Simulation summary

We ran DFT (LDA) on α-aluminium hydride (at 3 GPa) and found that its bulk modulus is 56 GPa. Measurements on AlH3 (R-3c) at ambient pressure find a bulk modulus of 47.9 GPa (298 K, DAC XRD compression).
We ran DFT-r2SCAN on Lu1 O4 U1 (space group #141) and found that its density is 10.66 g/cm³, its energy above competing phases is 37 meV/atom and its cohesive energy is 7.26 eV/atom.
We ran rSCAN on N1 S3 Sc4 (space group #221) (remark: doubtful: it includes the strain energy of another functional's geometry) and found that its energy of formation is -1.93 eV/atom.
When Bi1 K1 Zn1 (space group #194) is calculated with DFT-r2SCAN, the density is 5.17 g/cm³, the energy above competing phases is -46 meV/atom, the cohesive energy is 1.92 eV/atom and the states at Fermi level is 0.02 per eV per atom.
We ran DFT-PBEsol on the (112̄0) face of Pb1 Se2 Sn1 (space group #166) (slab thickness = 8.5 Å) and found that its mean distance to the nearest neighbour is 2.786 Å, its distance between the film's outermost nuclei is 6.352 Å and its shortest distance between two atoms is 2.753 Å.
When LiRhIn2 (space group Fm-3m) is calculated with DFT-r2SCAN, the energy of formation is -0.50 eV/atom.
When Ca1 Hg1 Pb1 (space group #186) is calculated with r2SCAN, from the optical spectrum, the plasma energy of the free electrons is 2.29 eV.
When L12 AuAg3 (space group Pm-3m) is calculated with PET-OMAD-S (machine-learned potential), the volume is 16.6 Å³/atom.